ruthenium gallium germanide (Ru<sub>3</sub>GaGe<sub>2</sub>) (space group P4/mmm); phonons alone in r²SCAN, at 300 K; r2SCAN electron mean free path at 300 K: 17.4 nm
scandium magnesium boride (ScMg<sub>3</sub>B<sub>8</sub>) (space group P6/mmm); phonons alone in r²SCAN, at 300 K; r2SCAN electron mean free path at 300 K: 22.5 nm
DyPd8P2 (space group C2/m); phonons alone in r²SCAN, at 300 K; r2SCAN electron mean free path at 300 K: 7.3 nm